First-principles data

- ZrNbAl (space group I4/mmm): DFT (r2SCAN) worst-axis ρ_0λ 11.9 ×10⁻¹⁶ Ω m²